PBEsol+DMFT gives 211 MAX phase V₂AlC (under uniaxial strain of -3% in the [112̄0] direction) an electronic heat capacity coefficient γ of 7.124 mJ/(mol K²). In the lab, unstrained V2AlC (MAX phase, P63/mmc) shows a Sommerfeld coefficient of 9.08 mJ/(mol K²) (low-temperature heat capacity). PBEsol+DMFT predicts that MgV₂S₄ (space group C2/m, monoclinic) (same cell size and shape as MgV₂Se₄) has an electronic heat capacity coefficient γ of 34.881 mJ/(mol K²). r2SCAN+rVV10 predicts that a-Al₀.₂₉Ti₀.₂₇Zr₀.₂₅Hf₀.₁₉O₁.₈₅₅ (remark: a learned potential made the glass) has a vibrational entropy at 300 K of 2.04 k_B per atom and a zero-point energy of 76.3 meV/atom. PBEsol+DMFT predicts that Hf₃Ni₂Ga (space group P4/mmm, tetragonal) has an electronic heat capacity coefficient γ of 11.730 mJ/(mol K²).